Calculated properties

r2SCAN+rVV10 predicts that monoclinic Cl4F2Ga2Hf in C2/m, no. 12 has an electron DOS effective mass of 2.1 m_e, a conduction-band effective DOS at 300 K of 7.4e+19 cm^-3, a gap to the next-higher conduction band of 0.63 eV, a valence-band hole effective mass of 1.9 m_e, a DOS effective mass m*_DOS (holes) of 5.1 m_e and an effective valence band density of states (300 K) of 2.9e+20 cm^-3. DFT-r2SCAN predicts that 2-MnP4 in P-1, no. 2 has a mean net atomic charge of Mn from Bader analysis of 0.56 e and a mean net atomic charge of P from Bader analysis of -0.14 e. DFT-HSE06 predicts that monoclinic BrOPa in C2/m, no. 12 has a largest magnitude of the magnetisation integrated over one Pa-centred atomic sphere of 0.79 Bohr magnetons. DFT-r2SCAN predicts that orthorhombic Be2CdSe3 in Fdd2, no. 43 has an electron DOS effective mass of 0.23 m_e, a conduction-band effective DOS at 300 K of 2.8e+18 cm^-3, a gap to the next-higher conduction band of 0.07 eV, a valence-band hole effective mass of 0.73 m_e, a DOS effective mass m*_DOS (holes) of 1.1 m_e and an effective valence band density of states (300 K) of 2.9e+19 cm^-3. HSE12 gives rhombohedral Au3CsK2Sb2 in R-3m, no. 166 a computed minimum direct band gap of 1.719 eV and a median optical transition energy of 3.545 eV. DFT-r2SCAN gives hexagonal AlC2CuTi4 in P-6m2, no. 187 a magnetisation μ0M of 0.068 T and a spin polarization ratio at the Fermi level of -11 %. DFT-r2SCAN gives orthorhombic Co2O3Sr in Cmmm, no. 65 (remark: doubtful) a magnetic moment per atom of 0.45 μB/atom. DFT-r2SCAN gives orthorhombic CoLa3Sn7 in Amm2, no. 38 an optical dielectric constant (real part, 633 nm) of -2.6 and an imaginary relative permittivity (2nk) at 633 nm of 25. DFT-r2SCAN gives tetragonal Ir4YZn8 in I4/mmm, no. 139 a computed energy band gap of 0.00 eV. r2SCAN+rVV10 predicts that orthorhombic In4Se7Sn in Pmn21, no. 31 has an effective hole mass along the crystallographic c axis of 1.3 m_e, an effective hole mass parallel to a of 1.4 m_e and a b-axis hole mass mh,b of 16 m_e. DFT-r2SCAN predicts that tetragonal CuTh2 in I4/mcm, no. 140 has a bulk modulus B of 75 GPa. DFT-r2SCAN predicts that rhombohedral AsB5P3Sb in R3m, no. 160 (remark: doubtful: the gap is so narrow that the bands may be inverted) has a hole eff. mass (directional harmonic avg.) of 0.291 m_e. r2SCAN+rVV10 with HSE06 band edges predicts that Pnma NdScO3(001) on P42/mnm SnO2(100) (remark: 4f levels left out) has a VBO (NdScO3 − SnO2) of -0.166 eV and a CBO (NdScO3 − SnO2) of 3.10 eV. HSEsol gives orthorhombic AuLiSe in Cmcm, no. 63 a computed minimum direct band gap of 2.212 eV. DFT-r2SCAN gives hexagonal AuHf3Pt2Zn3 in P-62m, no. 189 an Im ε_inter at ħω = 0.5 eV of 71, an Im ε_inter at ħω = 0.75 eV of 34, an Im ε_inter at ħω = 1 eV of 27, an Im ε_inter at ħω = 1.25 eV of 16, an Im ε_inter at ħω = 1.5 eV of 18 and an Im ε_inter at ħω = 2 eV of 27. DFT-r2SCAN gives trigonal Al2O8Si2Sr in P-3c1, no. 165 a computed minimum direct energy gap of 5.43 eV. DFT-PBEsol predicts that Hf6Os5Hg in P4/mmm has a magnetic moment per atom of 0.00 μB/atom. r2SCAN+rVV10 predicts that rhombohedral Ba2CuFO2 in R-3m, no. 166 has an average volume per atom of 21.0 Å³/atom. optB88-vdW predicts that the (110) surface of NbNi2Al in P4/mmm (13.7 Å film) (remark: doubtful: it includes the strain energy of another functional's geometry) has a surface energy per unit area of 2.12 J/m2. DFT-r2SCAN predicts that monoclinic AgGaO5S in C2/c, no. 15 has a b-axis hole mass mh,b of 2.8 m_e, a hole mass along an axis tilted 7° from [10−1] of 6.6 m_e and a hole mass along an axis tilted 5° from [101] of 12 m_e. DFT-HSE06 predicts that tetragonal Cu4MnSe4 in I-42m, no. 121 (pressurized to 8 GPa) has a magnetic moment per atom of 0.36 μB/atom. r2SCAN+DMFT at 600 K with a fixed double counting predicts that orthorhombic As3CaRh5 in Cmcm, no. 63 has a proportion of states on the magnetic ions at the poorer edge of the DMFT band gap, defined as 0 if the gap is absent or set by a broad band of 0.00 %. r2SCAN+rVV10 predicts that triclinic C12H9AgN4O3 in P-1, no. 2 has a ΔHf of -0.07 eV atom⁻¹. r2SCAN+rVV10 gives triclinic AgC3N2H6S in P-1, no. 2 a shortest N–H bond length of 1.02 Å, a shortest C–H bond length of 1.09 Å, a shortest C–N bond length of 1.17 Å, a shortest C–S bond length of 1.64 Å and a shortest Ag–N bond length of 2.24 Å. DFT-r2SCAN predicts that a random alloy of ScTa0.75Nb0.25O4 in P2/c, no. 13 has an energy of mixing of 0.0 meV atom⁻¹, an Ω (regular solution model) of -0.001 eV per shared site, a mass per unit volume of 6.37 g/cc and a deviation from Vegard's law, (V − V_Vegard)/V_Vegard of 0.0 %. optB88-vdW gives hexagonal AgGaTi in P63/mmc, no. 194 (+0.5% biaxial strain parallel to (0001)) an electronic DOS in a window of about ±0.2 eV centered on the Fermi energy of 0.928 states/eV per atom. DFT-r2SCAN gives orthorhombic Ca2Pd3Sn4 in Cmce, no. 64 a maximum ρλ over the transport axes of 27.5 ×10⁻¹⁶ Ω m². DFT-r2SCAN gives orthorhombic Sc2Si in Cmcm, no. 63 an average volume per atom of 20.5 Å³/atom. PET-OMat-S (machine-learned potential) predicts that tetragonal PtRh4Ti5 in P4/mmm, no. 123 has a wavenumber of the lowest-lying optical phonon at the Brillouin zone centre (negative if imaginary) of 42.52 1/cm. DFT-r2SCAN predicts that orthorhombic LiNpS4Ti in Imma, no. 74 has a maximum ρλ over the transport axes of 277 ×10⁻¹⁶ Ω m² and a spin polarization P of the electric current of 100 %. rMS-RPBEl predicts that VPb2Cl6 in C2/m has a hole eff. mass (directional harmonic avg.) of 2.271 m_e and a maximum spin magnetic moment on a single atom of 2.649 Bohr magnetons. r2SCAN+rVV10 predicts that indium(110)/lanthanum monoselenide (100) has a W_sep of 1.21 J/m2, a shortest distance across the interface of 3.39 Å and a CPD of 1.80 eV.